Simulation summary

tetragonal Sn(110)/rhombohedral ScAlCO(01-12) | r2SCAN+rVV10 (remark: this method failed a lab check: work of separation) | work of separation 1.34 J/m²
amorphous 39.5HfO2-18.5Y2O3-33.1ZrO2-8.9Al2O3 (mol%) | r2SCAN+rVV10 (remark: a learned potential made the glass; this method failed its lab check; its conductivities tend to be low) | Allen-Feldman thermal conductivity at 600 K 1.03 W/(m·K)
Tl2CdMnF6 [Fm-3m] | r2SCAN+U shifted to the HSE06 gap | long-wavelength index of refraction 1.77 | high-frequency relative permittivity 3.14 | real refractive index (589 nm) 1.81 | Abbe value 30 | direct optical absorption onset E_onset at 1 μm⁻¹ 4.02 eV | computed blueshift of the absorption onset from the bandgap 0.61 eV
CCr2V [Cmcm, #63], dilute Nb impurity | r2SCAN (remark: it replaces V; with a chemical potential of -1.2 eV for the replaced atom) | impurity solution energy relative to its pure element -0.78 eV